compound  space group  functional  result
tetragonal LiAg4H5  I4/m  GGA-PBEsol  conventional cell volume (Z = 2) 206.2 Å³
LiIO3  P63  SevenNet-0 (machine-learned potential)  conventional cell volume (10 atoms) 139.4 Å³
rhombohedral ordered In0.4Ga0.6Sb  R3m  GGA-PBE  conventional cell volume (hexagonal axes, 30 atoms) 993.3 Å³
BiScSe3  Pnma  rev-vdW-DF2  conventional cell volume 531.4 Å³; number of atoms in the cell 20